Computed values

HSE06 hybrid DFT run on gallium nitride (GaN), interstitial Fe atom (Fe_i) (remark: further charges may be stable) finished: emission width at 300 K (hole capture at charge +1) = 0.55 eV
r²SCAN+U run on Ni3PtO2(BO3)2 in C2/m, temperature: 600 K finished: lattice thermal conductivity (a) = 5.8 W/(m K), lattice thermal conductivity (b) = 15 W/(m K), lattice thermal conductivity (c) = 9.8 W/(m K)
r²SCAN+rVV10 and r²SCAN run on Li3VO4·8H2O in P1 finished: largest shear thickness coupling k2 = 2.3 %, largest clamped film e31f = 0.14 C/m², largest harvesting figure = 0.41 GPa
r²SCAN+rVV10 run on copper tantalum telluride (Cu3TaTe4) in P-43m, (110) slab, terminated by half a layer of Cu2Te2, with CuTaTe2 beneath finished: surface energy = 0.71 J/m²
DFT (PBEsol) run on Mn-Co-Ga compound MnCoGa2 in P4/mmm finished: current weighted mean free path at 300 K = 18 nm, currents spin polarisation towards the majority = 52 %
r2SCAN meta-GGA run on Y-Mg-Pd compound Y3Mg9Pd2 in Immm finished: interband ε2 (3 eV) = 8.1, interband ε2 (5 eV) = 5.0
r2SCAN meta-GGA run on CaMgCu4 in F-43m finished: shear modulus = 33.4 GPa, Young's modulus = 88.6 GPa, Poisson ratio = 0.33, density = 5.70 g/cm³, hydrostatic bulk modulus = 86.0 GPa, universal anisotropy index = 0.10
r2SCAN meta-GGA run on NiAl2Si in P-3m1 finished: wavelength (dip in reflectance) = 410 nm, reflectance (dip in reflectance) = 47 %
r²SCAN+U shifted to the HSE06 gap run on lead chromium uranium oxide (Pb2CrUO6) in C2/m finished: refractive index at long wavelengths = 2.45, electronic permittivity = 5.98, refractive index at 589 nm = 2.55, birefringence at long wavelengths = 0.052, birefringence at 589 nm = 0.065, Abbe number = 18
r2SCAN meta-GGA run on Ni3Ge2S2 in R-3m finished: elastic constant (C11) = 120 GPa, elastic constant (C12) = 61.8 GPa, elastic constant (C13) = 68.3 GPa, elastic constant (C33) = 202 GPa, elastic constant (C44) = 52.3 GPa, elastic constant (C14) = -9.6 GPa
MACE-MPA-0 (machine-learned potential) run on Sc2Se in P-3m1, neutral O interstitial, 27-atom cell, from the pure elements finished: defect formation energy = -5.35 eV
r2SCAN meta-GGA run on W-Fe-Ir compound WFeIr6 in P4/mmm finished: volume = 14.2 Å³ per atom
PBE+D3 run on LiEuPSe4 in Ama2 (remark: in its own antiferromagnetic order) finished: net moment = 0.00 μB per atom
HSE06 hybrid DFT run on monoclinic ZrO2 in P21/c, +3% shear strain between [010] and [100] (remark: doubtful: the k-points may have missed a band edge, or a crossing of bands) finished: mean electron mass = 1.68 electron masses
r2SCAN meta-GGA run on Y-Zn-Sn compound YZnSn2 in P4/nmm finished: interband ε2 (0.5 eV) = 77, interband ε2 (0.75 eV) = 31, interband ε2 (1 eV) = 21, interband ε2 (1.25 eV) = 16, interband ε2 (1.5 eV) = 19, interband ε2 (2 eV) = 24
r²SCAN+SOC run on Ca3SiO in Pnma, n-type carriers (remark: The undoped crystal's own electrons and holes change the coefficient by 10 μV/K or more up to 10¹⁸ per cm³ at 600 K and up to 10¹⁹ at 900 K, and the second set's often at heavier doping and lower temperature too. Those values, of which some even have their sign reversed, hang on the gap, and on giving electrons and holes the same relaxation time. r2SCAN usually makes a gap too narrow. HSE06 gives these bands a gap of 0.62 eV) finished: Seebeck coefficient at 900 K (doping 1e+18 per cm³) = 18 μV/K, Seebeck coefficient at 900 K (doping 1e+19 per cm³) = -176 μV/K, Seebeck coefficient at 900 K (doping 1e+20 per cm³) = -156 μV/K